Calculations on Pd4ZrHf2Si4 (space group #71) with r²SCAN yield an energy above the hull (EAH) of 11 meV atom⁻¹, a cohesive energy of 5.76 eV/atom, a N(EF) of 0.16 per eV per atom, a γ_band of 4.1 mJ/(mol K²), a crystal density of 9.34 g/cm3 and an E_form (SOC) of -0.899 eV/atom. With r²SCAN, we obtain for Ti4CNS2 (space group #164) an energy above the hull (EAH) of 17 meV atom⁻¹, a cohesive energy of 6.23 eV/atom, a N(EF) of 0.42 per eV per atom, a γ_band of 7.84 mJ/(mol K²) and a crystal density of 4.75 g/cm3. With r²SCAN, we obtain for CuY2S (space group #63) an energy above the hull (EAH) of 0.0 meV atom⁻¹, a cohesive energy of 5.05 eV/atom, a N(EF) of 0.50 per eV per atom, a γ_band of 4.72 mJ/(mol K²) and a crystal density of 5.27 g/cm3. With r²SCAN, we obtain for MgLaGe2 (space group #62) an energy above the hull (EAH) of 53 meV atom⁻¹, a cohesive energy of 3.99 eV/atom, a N(EF) of 0.34 per eV per atom, a γ_band of 3.16 mJ/(mol K²) and a crystal density of 5.59 g/cm3.